Calculated properties

Q: What does RPA@r2SCAN give for In$_2$AgSb in No. 38 (remark: doubtful: it includes the strain energy of another functional's geometry)?
A: The E$_{form}$ is 0.07 eV/atom.

Task: estimate the r2SCAN meta-GGA result for FePd$_6$Au$_5$ in No. 65.
Answer: free-carrier plasma frequency 4.84 eV, root-mean-square Fermi velocity 5.90 ×10⁵ m/s, electrical resistivity times electron MFP 15.0 ×10⁻¹⁶ Ω m², lowest plasma frequency ω$_p$ 4.53 eV, largest principal plasma frequency 5.01 eV and resistivity–mean free path product along the best axis 13.4 ×10⁻¹⁶ Ω m²

Q: What does r2SCAN+rVV10 give for tetragonal BaTiO$_3$(110) with a rhombohedral RbDyO$_2$(10$\bar{1}$1) overlayer?
A: The W$_{sep}$ is 1.14 J/m², the shortest interatomic distance across the interface is 1.87 angstrom and the dipole potential step across the interface is -3.29 eV.

Q: What does r2SCAN+rVV10 give for SrSb in No. 189?
A: The C11 is 63.0 GPa, the C12 is 28.3 GPa, the C13 is 18.7 GPa, the C33 is 66.2 GPa and the C44 is 23.5 GPa.

Q: What does HSE06 hybrid DFT give for Hf$_5$C$_4$As in No. 71?
A: The average volume per atom is 13.9 Å³ per atom.

Task: estimate the DFT (PBEsol) result for In$_4$AsSb$_3$ in No. 25 ((001) plane strained biaxially by -1%).
Answer: calculated band gap 0.00 eV

Task: estimate the r2SCAN+U result for Sr6YCr(BO3)6 in R-3 (at 300 K).
Answer: lattice thermal conductivity κ$_L$ 2.3 W/m-K, lattice thermal conductivity κ$_l$ in the absence of isotopic disorder 2.3 W/m-K, phonon thermal conductivity for a grain size of 100 nm 1.8 W/m-K, thermal diffusivity of the lattice 0.99 mm²/s, ρc_v 2.29 MJ/(m³ K) and heat-capacity-weighted mean anharmonic linewidth relative to frequency (%) 2.3

Task: estimate the r2SCAN meta-GGA result for TiTa$_4$S$_8$ in No. 194.
Answer: bulk resistivity times mean free path along the axis where the product is largest 99.7 ×10⁻¹⁶ Ω m²

Q: What does r2SCAN meta-GGA give for LaRuP in No. 198?
A: The minimum ruthenium–phosphorus bond distance d$_{min}$ is 2.29 angstrom and the minimum lanthanum–phosphorus bond distance d$_{min}$ is 3.07 angstrom.

Q: What does r2SCAN meta-GGA give for NbAl2 in Cmcm?
A: The avg. Bader vol. (Nb) is 19.7 Å^3 and the avg. Bader vol. (Al) is 14.6 Å^3.

Task: estimate the r2SCAN meta-GGA result for MgHf$_3$Ni$_8$ in No. 160.
Answer: real dielectric function ε$_1$(633 nm) -9.7 and imaginary part of the relative permittivity at 633 nm 24

Q: What does r2SCAN+rVV10 give for a (100)-oriented Sr$_4$SiAs$_4$ surface in No. 218 (remark: may be polar)?
A: The surface energy σ is 0.69 J/m².

Q: What does HSE06 hybrid DFT give for a neutral Al vacancy in FeAl2B2 in P4/mbm (40-atom cell, from the pure elements) (remark: doubtful: it includes the strain energy of another functional's geometry)?
A: The ΔE$_f$ is 2.41 eV.

Q: What does r2SCAN meta-GGA give for Fe6Pd12Au in R-3?
A: The Fe spin moment magnitude (with SOC) is 3.40 μB, the Pd spin moment magnitude (with SOC) is 0.33 μB and the net spin magnetisation including spin-orbit coupling is 23.60 μB per formula unit.

Q: What does r2SCAN+rVV10 give for tetragonal SiS$_2$?
A: The minimum CB to CB+1 separation ΔE$_{min}$ around the CBM is 1.17 eV, the effective electron mass m$_n$* in the direction of lowest mass is 0.38 mₑ, the m*$_e$ along the heaviest axis is 0.58 mₑ, the energy separation between the CBM and the opposite-spin conduction band edge is 0.00 eV, the CB to CB+1 separation ΔE at the CBM k-point is 1.27 eV and the minimum VB1–VB2 splitting over states near the VBM is 0.34 eV.

Q: What does r2SCAN+rVV10 give for Pu(SO4)(TeO3) in P21/c?
A: The EFG V$_{zz}$ (Te) is -52.3 ×10²¹ V/m², the η of the EFG at Te is 0.21, the EFG V$_{zz}$ (S) is 2.56 ×10²¹ V/m², the η of the EFG at S is 0.85, the magnitude of C$_Q$(S) is 4.30 MHz and the highest S NQR frequency is 2.39 MHz.

Task: estimate the r2SCAN+rVV10 with HSE06 band edges result for the Mg$_{In}$ defect in Ba$_3$InSe$_4$Br in No. 140.
Answer: ZPL of the conduction-band-to-defect transition (initial charge state 0) 2.48 eV, Franck-Condon shift d$_{FC}$ for capture of an electron by a center of charge 0 0.98 eV, ⟨ħω⟩ (e⁻ capture, initial q = 0) 16 meV, lower-bound estimate of the Huang–Rhys parameter S for electron trapping in charge state 0 60.5, classical NMP barrier (e⁻ capture, initial charge state 0) 0.58 eV and PL peak position for radiative electron capture by the 0 charge state 1.50 eV

Q: What does HSE06 hybrid DFT give for DyAsS in No. 62?
A: The Seebeck coefficient α at room temperature without doping is -76 μV K⁻¹, the Seebeck coefficient α at 600 K without doping is -67 μV K⁻¹ and the Seebeck coefficient α at 900 K without doping is -66 μV K⁻¹.

Task: estimate the r2SCAN+rVV10 result for Ca15Mg6Sb4As2S12 in P3.
Answer: average volume per atom 25.2 Å³ per atom

Task: estimate the r2SCAN+rVV10 result for MnTi$_2$S$_6$ in No. 164.
Answer: valence-band effective DOS at room temperature 5e+19 cm^-3, VB1–VB2 splitting in the spin channel of the VBM 0.00 eV and E$_{VBM}$ − E$_{VBM}$(opposite spin) 0.01 eV

Q: What does r2SCAN+rVV10 with HSE06 band edges give for the V$_{W}$ defect in W$_3$MoS$_8$ in No. 187 (1a site at (0, 0, 0))?
A: The ZPL (h⁺ capture at q = -2) is 0.68 eV, the Franck–Condon relaxation energy on hole trapping by the -2 charge state is 0.05 eV, the emission peak energy for radiative hole capture in charge state -2 is 0.63 eV and the PL band width W(300 K) for hole capture by the -2 state is 0.12 eV.

Task: estimate the r2SCAN+rVV10 result for orthorhombic Sr$_3$As$_4$(110) with a tetragonal YSi$_2$(001) overlayer (remark: this method failed a lab check: work of separation).
Answer: W$_{sep}$ 1.03 J/m²

Q: What does r2SCAN+D3(BJ) give for LaMo$_2$Si$_2$N in No. 139?
A: The average volume per atom is 16.7 Å³ per atom.

Q: What does r2SCAN meta-GGA give for a (110)-oriented ErZn$_{12}$ surface in No. 139 (terminated by a half layer of Zn over 2 Zn and 2 Zn)?
A: The E$_{vac}$ − E$_F$ is 4.43 eV.